Computed values

Task: estimate the r2SCAN result for Ir2V5Ta in P-4m2.
Answer: energy above the convex hull 31 meV per atom, atomization energy per atom 6.22 eV/atom, D(E_F) 0.47 per eV per atom, bare linear specific-heat coefficient γ_b 8.88 mJ/(mol K²), crystal density 12.08 g cm⁻³ and formation energy with SOC -0.541 eV/atom

Q: What does r2SCAN give for HfSc5C4 in C2/m?
A: The energy above the convex hull is 20 meV per atom, the atomization energy per atom is 6.38 eV/atom, the D(E_F) is 0.19 per eV per atom, the bare linear specific-heat coefficient γ_b is 4.5 mJ/(mol K²), the crystal density is 4.82 g cm⁻³ and the formation energy with SOC is -0.682 eV/atom.

Q: What does r2SCAN give for Zn6Mg6Ca in P6/mmm?
A: The energy above the convex hull is 24 meV per atom, the atomization energy per atom is 1.77 eV/atom, the D(E_F) is 0.30 per eV per atom, the bare linear specific-heat coefficient γ_b is 9.2 mJ/(mol K²) and the crystal density is 3.97 g cm⁻³.

Q: What does r2SCAN give for Mg16ZrAl12 in R3m?
A: The energy above the convex hull is 36 meV per atom, the atomization energy per atom is 2.68 eV/atom, the D(E_F) is 0.36 per eV per atom, the bare linear specific-heat coefficient γ_b is 24.9 mJ/(mol K²) and the crystal density is 2.36 g cm⁻³.

Task: estimate the r2SCAN result for Cu2LaP2 in P-3m1.
Answer: energy above the convex hull 33 meV per atom, atomization energy per atom 4.50 eV/atom, D(E_F) 0.58 per eV per atom, bare linear specific-heat coefficient γ_b 6.85 mJ/(mol K²) and crystal density 5.91 g cm⁻³

Task: estimate the r2SCAN+rVV10 result for Ag2NiSr8 in C2/m.
Answer: energy above the convex hull 77 meV per atom, atomization energy per atom 2.46 eV/atom, D(E_F) 0.60 per eV per atom, bare linear specific-heat coefficient γ_b 15.5 mJ/(mol K²) and crystal density 3.42 g cm⁻³

Q: What does r2SCAN give for Ba2RbTeO6 in P21/c?
A: The energy above the convex hull is 89 meV per atom, the atomization energy per atom is 4.45 eV/atom, the D(E_F) is 0.29 per eV per atom, the bare linear specific-heat coefficient γ_b is 6.7 mJ/(mol K²), the crystal density is 5.45 g cm⁻³ and the formation energy with SOC is -2.029 eV/atom.

Task: estimate the r2SCAN result for AuNi2Sc2 in P4/mbm.
Answer: energy above the convex hull 53 meV per atom, atomization energy per atom 4.74 eV/atom, D(E_F) 0.72 per eV per atom, bare linear specific-heat coefficient γ_b 8.45 mJ/(mol K²), crystal density 8.40 g cm⁻³ and formation energy with SOC -0.597 eV/atom

Q: What does r2SCAN give for Ga2Ca5 in Ibam?
A: The energy above the convex hull is 28 meV per atom, the atomization energy per atom is 2.64 eV/atom, the D(E_F) is 0.22 per eV per atom, the bare linear specific-heat coefficient γ_b is 3.57 mJ/(mol K²) and the crystal density is 2.68 g cm⁻³.

Q: What does r2SCAN give for Al2ZrB6 in P6/mmm?
A: The energy above the convex hull is 95 meV per atom, the atomization energy per atom is 5.86 eV/atom, the D(E_F) is 0.16 per eV per atom, the bare linear specific-heat coefficient γ_b is 3.33 mJ/(mol K²) and the crystal density is 4.23 g cm⁻³.

Q: What does r2SCAN give for AlPdFeHf in F-43m?
A: The energy above the convex hull is 101 meV per atom, the atomization energy per atom is 5.19 eV/atom, the D(E_F) is 0.46 per eV per atom, the bare linear specific-heat coefficient γ_b is 4.32 mJ/(mol K²), the crystal density is 10.03 g cm⁻³ and the formation energy with SOC is -0.518 eV/atom.

Q: What does r2SCAN give for Nb5Ru6Sn in Immm?
A: The energy above the convex hull is 48 meV per atom, the atomization energy per atom is 6.38 eV/atom, the D(E_F) is 0.84 per eV per atom, the bare linear specific-heat coefficient γ_b is 23.8 mJ/(mol K²), the crystal density is 10.38 g cm⁻³ and the formation energy with SOC is -0.280 eV/atom.

Task: estimate the r2SCAN result for CuMgRhO4 in Imma.
Answer: energy above the convex hull 64 meV per atom, atomization energy per atom 4.62 eV/atom, D(E_F) 0.11 per eV per atom, bare linear specific-heat coefficient γ_b 1.82 mJ/(mol K²) and crystal density 5.65 g cm⁻³

Task: estimate the r2SCAN result for GaMg2Ge in P21/m.
Answer: energy above the convex hull 80 meV per atom, atomization energy per atom 2.72 eV/atom, D(E_F) 0.19 per eV per atom, bare linear specific-heat coefficient γ_b 1.76 mJ/(mol K²) and crystal density 4.02 g cm⁻³

Task: estimate the r2SCAN result for Sn3Rh9La3Si2 in P-62m.
Answer: energy above the convex hull 20 meV per atom, atomization energy per atom 5.54 eV/atom, D(E_F) 0.20 per eV per atom, bare linear specific-heat coefficient γ_b 8.0 mJ/(mol K²), crystal density 9.61 g cm⁻³ and formation energy with SOC -0.844 eV/atom

Task: estimate the r2SCAN result for Al5Ru4Fe in P4/mmm.
Answer: energy above the convex hull 49 meV per atom, atomization energy per atom 5.41 eV/atom, D(E_F) 0.53 per eV per atom, bare linear specific-heat coefficient γ_b 12.5 mJ/(mol K²) and crystal density 7.48 g cm⁻³